DFT results

formula; symmetry; functional; result
monoclinic RbSrPS4; P21, monoclinic; DFT (PBE); volume of the conventional unit cell (Z = 2) 405.0 Å³
L12 YPt3; Pm-3m, cubic; DFT (r2SCAN); volume of the conventional unit cell (4 atoms) 68.92 Å³
kesterite Ag2ZnSiS4; -; HISS; "volume of the conventional unit cell 333.4 Å³; number of formula units Z 2; volume per atom 20.84 Å³"
orthorhombic ordered Sc0.5Al0.5N; Pmc21, orthorhombic; DFT (PBEsol); "volume of the conventional unit cell 93.59 Å³; number of atoms in the cell 8"
tetragonal AuGaGeTe4; I-4, tetragonal; MACE-MPA-0 (machine-learned potential); volume of the conventional unit cell (14 atoms) 446.9 Å³
triclinic Tl8ZnSn7P8S32; P1, triclinic; HSEsol; "volume of the conventional unit cell (Z = 1) 1376 Å³; volume per atom 24.58 Å³"
cubic YPd2Ga; Fm-3m, cubic; BLYP; "volume of the conventional unit cell 308.5 Å³; number of formula units Z 4"
Rb2AgAsF6; Fm-3m; PET-MAD-S 1.6 (machine-learned potential); volume of the conventional unit cell (Z = 4) 697.9 Å³
orthorhombic PbTe (lead(II) telluride); Cmcm, orthorhombic; rVV10; "volume of the conventional unit cell 283.4 Å³; number of atoms in the cell 8"
NaCl-type zinc(II) selenide; -; hybrid DFT (HSE06); "volume of the conventional unit cell (Z = 4) 151.6 Å³; volume per atom 18.95 Å³"
orthorhombic La3Mg4Ge4; Immm, orthorhombic; DFT (r2SCAN); "volume of the conventional unit cell 526.7 Å³; number of formula units Z 2"
trigonal V4MnIr; P3m1, trigonal; DFT (r2SCAN); "volume of the conventional unit cell 78.96 Å³; number of formula units Z 1; volume per atom 13.16 Å³"
hexagonal Ti2AuNiAl2; P-6m2, hexagonal; OFR2; "volume of the conventional unit cell (6 atoms) 89.33 Å³; volume per atom 14.89 Å³"
monoclinic KB3O5 (potassium triborate); P21/c, monoclinic; HSE06+D3; volume of the conventional unit cell (108 atoms) 1275 Å³
hexagonal AuPdIn; P63/mmc, hexagonal; DFT (PBEsol); "volume of the conventional unit cell 103.5 Å³; number of formula units Z 2; volume per atom 17.24 Å³"
trigonal U2AsN2; P-3m1, trigonal; DFT (PBE); "volume of the conventional unit cell 85.35 Å³; number of atoms in the cell 5"
orthorhombic Cu2SiO3; Imm2, orthorhombic; DFT (r2SCAN); "volume of the conventional unit cell 132.7 Å³; number of atoms in the cell 12"
tetragonal CoNiSi4; I41/amd, tetragonal; MACE-MPA-0 (machine-learned potential); "volume of the conventional unit cell 315.2 Å³; number of formula units Z 4"
rhombohedral Sn8SeS7; R3, rhombohedral; r2SCAN+rVV10; "volume of the conventional unit cell (hexagonal axes) 1260 Å³; number of formula units Z 3"
tetragonal Pb2Ca2SbBiSe; I4mm, tetragonal; DFT (PBEsol); "volume of the conventional unit cell 457.3 Å³; number of atoms in the cell 14; volume per atom 32.66 Å³"
tetragonal LuAlN2; P4/mmm, tetragonal; MACE-MPA-0 (machine-learned potential); "volume of the conventional unit cell 45.29 Å³; number of formula units Z 1"
tetragonal La2CdIn5; I4/mmm, tetragonal; DFT (r2SCAN); volume of the conventional unit cell (16 atoms) 429.6 Å³
PdNiAu6; I4/mmm; DFT (PBEsol); volume of the conventional unit cell (Z = 2) 254.1 Å³
YGaSi2O7; C2; DFT (LDA); "volume of the conventional unit cell 241.0 Å³; number of atoms in the cell 22"
orthorhombic CoNiGe2; Pmn21, orthorhombic; DFT (PBE); "volume of the conventional unit cell 107.7 Å³; number of formula units Z 2; volume per atom 13.46 Å³"
orthorhombic Ru2NiAgAl6; Amm2, orthorhombic; HISS; "volume of the conventional unit cell (20 atoms) 273.2 Å³; volume per atom 13.66 Å³"
Cu6TaVTe8; P-4m2; LDA+U; volume of the conventional unit cell (16 atoms) 387.6 Å³
tetragonal NaBiTi2O6 (bismuth sodium titanate); P4/mmm, tetragonal; vdW-DF-C09; "volume of the conventional unit cell (Z = 1) 116.4 Å³; volume per atom 11.64 Å³"
ScInN2; P4/mmm; DFT (PBEsol); "volume of the conventional unit cell 47.49 Å³; number of formula units Z 1"
HfCu4Zn; F-43m; DFT (LDA); "volume of the conventional unit cell 304.0 Å³; number of atoms in the cell 24"
monoclinic RbLi2AcBi2; C2/m, monoclinic; r2SCAN+D3(BJ); "volume of the conventional unit cell 394.4 Å³; number of atoms in the cell 12; volume per atom 32.87 Å³"
monoclinic Rb3Y2UTe6; C2/m, monoclinic; r2SCAN+rVV10; "volume of the conventional unit cell 901.9 Å³; number of atoms in the cell 24; volume per atom 37.58 Å³"